| compound | symmetry | functional | result |
|---|---|---|---|
| LaScSi | P4/nmm | PET-OMAD-S (machine-learned potential) | unit cell volume (6 atoms) 145.6 Å³; volume per atom 24.27 Å³ |
| tetragonal uranium diarsenide | P4/nmm | r²SCAN | cell volume 131.5 Å³; number of atoms in the cell 6 |
| orthorhombic CsAgBr2 | Cmcm | r2SCAN+rVV10 | volume of the conventional unit cell 528.3 Å³; number of atoms in the cell 16 |
| tetragonal Na7Ca2Pd | P4/nmm | r²SCAN | unit cell volume (Z = 2) 686.6 Å³ |
| ZrIr2Si | Cmcm | PET-OMAD-S (machine-learned potential) | unit cell volume (16 atoms) 243.9 Å³; volume per atom 15.25 Å³ |
| tetragonal TaRu5Si4 | P4/mmm | PET-MAD-S 1.6 (machine-learned potential) | unit cell volume (10 atoms) 130.0 Å³ |
| trigonal HfRuCl6 | P-31m | LDA | volume of the unit cell 180.6 Å³; number of formula units Z 1 |
| tetragonal NaLi3Mg2Cd2Bi4 | P-42m | r2SCAN+rVV10 | unit cell volume 321.7 Å³; number of formula units Z 1; volume per atom 26.81 Å³ |
| A15 Nb3Pt | Pm-3n | MS0 | volume of the unit cell (Z = 2) 136.0 Å³; volume per atom 17.00 Å³ |
| cubic Rb2NaRhF6 | Fm-3m | PET-MAD-S 1.6+D3(BJ) (machine-learned potential) | volume of the conventional unit cell 597.1 Å³; number of atoms in the cell 40 |
| trigonal ordered Cd0.5Zn0.5S | P3m1 | r²SCAN | unit cell volume (16 atoms) 359.1 Å³ |
| Bi2TeO6 | Cmce | PBEsol | unit-cell volume (Z = 4) 482.6 Å³ |
| tetragonal Pt4PdNi5 | P4/mmm | PBEsol | cell volume V 127.9 Å³; number of atoms in the cell 10 |
| triclinic SnPb3Ge4Si4 | P1 | HSE06 | conventional cell volume 318.0 Å³; number of formula units Z 1 |
| tetragonal Rb5NaSOTe | P4mm | HISS | unit cell volume (9 atoms) 376.4 Å³ |
| cubic Ta3WC4 | Pm-3m | r²SCAN | unit cell volume 87.37 Å³; number of formula units Z 1 |
| tetragonal ordered Zr0.5Ti0.5Se2 | P-4m2 | PBEsol | unit cell volume 131.6 Å³; number of atoms in the cell 6 |
| ε-Ti2N | P42/mnm | r2SCAN+SOC | cell volume 73.61 Å³; number of formula units Z 2; volume per atom 12.27 Å³ |
| TiNbNi8Ga2 | P-1 | PET-OMat-S (machine-learned potential) | unit cell volume (Z = 1) 147.5 Å³; volume per atom 12.29 Å³ |
| hexagonal PdNiAs | P-62m | optPBE-vdW | volume of the unit cell 130.0 Å³; number of formula units Z 3 |
| Ca2CdSi | Fm-3m | TM | conventional cell volume 388.3 Å³; number of atoms in the cell 16 |
| TmPdIn | P-62m | r²SCAN | unit cell volume (Z = 3) 189.0 Å³ |
| cubic BaRa3Te4 | Pm-3m | HSEsol+SOC | cell volume (8 atoms) 358.9 Å³; volume per atom 44.86 Å³ |
| monoclinic Sr3Mg4Zn2N6 | C2/m | r²SCAN | unit cell volume 420.0 Å³; number of atoms in the cell 30; volume per atom 14.00 Å³ |
| orthorhombic InGaN2 | Pmc21 | PBEsol | conventional cell volume 106.4 Å³; number of formula units Z 2; volume per atom 13.29 Å³ |
| rhombohedral Lu2Ni3Ga | R-3m | r²SCAN | volume of the conventional unit cell (hexagonal axes) 273.8 Å³; number of formula units Z 3 |
| HfWO4 | P21/c | r²SCAN | unit cell volume (72 atoms) 817.2 Å³ |
| monoclinic PdIr3Ge2Si2 | Pm | r²SCAN | unit cell volume 120.4 Å³; number of formula units Z 1 |
| monoclinic HfTi2Se6 | C2/m | r²SCAN | cell volume V (Z = 2) 436.7 Å³ |
| monoclinic K3Ag2Au7Se6 | C2/m | HSE06 | volume of the conventional unit cell 1160 Å³; number of formula units Z 2 |
| tetragonal CsK3Mn2F12 | P-4m2 | PBE+U | volume of the conventional unit cell 318.6 Å³; number of atoms in the cell 18; volume per atom 17.70 Å³ |
| rhombohedral barium bismuth oxide | R-3 | r²SCAN | cell volume (hexagonal axes, 30 atoms) 497.4 Å³; volume per atom 16.58 Å³ |